Calculated properties

* A15 AlNb3: DFT (r2SCAN) magnetic moment 0.00 μB/formula unit
* Sc2In2Se in R-3m: DFT (r2SCAN) magnetic moment 0.00 μB per formula unit
* orthorhombic RbCoC2N2 in Amm2: DFT (r2SCAN) magnetic moment 0.00 μB/formula unit
* rhombohedral Fe6ScGe4 in R-3m: DFT (r2SCAN) total magnetic moment 0.00 μB per formula unit
* monoclinic IrNiLa2O6 in P21/c: r2SCAN+U magnetic moment 1.0 μB/formula unit
* trigonal Nb5B8Cl2 in P-3m1: r2SCAN+rVV10 net moment per formula unit 0.00 μB
* orthorhombic InMgSc2 in Pmmm: DFT (r2SCAN) magnetic moment 0.00 μB/formula unit
* cubic Ru3HfN4 in Pm-3m: hybrid DFT (HSE06) (remark: another spin order may be lower) magnetic moment 2.61 μB/formula unit
* MgSb2 in Immm: r2SCAN+rVV10 magnetic moment 0.00 μB/formula unit
* tetragonal NpLiN2 in I41/amd: DFT (r2SCAN) total spin moment 2.0 μB per formula unit
* tetragonal Pd2CoFe in I4/mmm: DFT (r2SCAN) net moment per formula unit 5.82 μB
* CaCu5-type Co5Y: DFT (LDA) total magnetic moment per formula unit 7.02 μB
* rhombohedral Gd3NdGe4O14 in R-3m: DFT (r2SCAN) (remark: 4f moments left out; the magnetic order is undecided) net magnetic moment per formula unit 7.00 μB
* orthorhombic CoMn6Ge in Amm2: DFT (r2SCAN) magnetic moment 8.47 μB/formula unit
* TiCo2Al2 in R3m: DFT (PBEsol) (remark: another spin order may be lower) magnetic moment 1.13 μB per formula unit
* In2Ti3Se6 in P-1: DFT (r2SCAN) net moment 0.00 μB per formula unit
* trigonal CoBaNaC2 in P3m1: DFT (r2SCAN) magnetic moment per formula unit 0.00 μB
* tetragonal MnNi in P4/mmm: PBEsol+SOC magnetic moment 0.00 μB per formula unit
* monoclinic WMg2Se4 in P2: r2SCAN+rVV10 net magnetic moment 0.00 μB/formula unit
* rhombohedral Fe2LaSrO6 in R-3: r2SCAN+U total magnetic moment 4.0 μB/formula unit
* orthorhombic Cu3Ce2Sr10O6N6 in Immm: DFT (r2SCAN) (remark: the magnetic order is undecided) magnetic moment per formula unit 0.79 μB
* orthorhombic IrPdCoFe in Pmmm: DFT (PBE) (remark: another spin order may be lower) net magnetic moment 5.23 μB per formula unit
* tetragonal Fe3Mn in P4/mmm: DFT (r2SCAN) (remark: doubtful: the cell isn't fully relaxed; other calculations of this phase find no net moment) total magnetic moment 10.90 μB/formula unit
* trigonal Zr2KO2N in P-3m1: DFT (r2SCAN) net magnetic moment per formula unit 0.00 μB
* Zr6CdTl in Fm-3m: DFT (r2SCAN) total spin moment per formula unit 0.00 μB
* triclinic Ag5Cl7 in P1: hybrid DFT (HSE06) net moment per formula unit 0.00 μB
* MgPtAs in F-43m: DFT (r2SCAN) net magnetic moment 0.00 μB per formula unit
* FeNbTe2 in P3m1: r2SCAN+rVV10 total magnetic moment per formula unit 0.00 μB
* tetragonal Sn8Zn7CuAs16 in I-4: HSEsol net magnetic moment 0.00 μB per formula unit
* ScRhTiO6 in P312: r2SCAN+U magnetic moment 0.00 μB per formula unit
* orthorhombic Ba2GeSi in Amm2: r2SCAN+rVV10 net magnetic moment 0.00 μB/formula unit
* tetragonal Ir2Mn in I41/amd: DFT (r2SCAN) total spin moment 0.00 μB per formula unit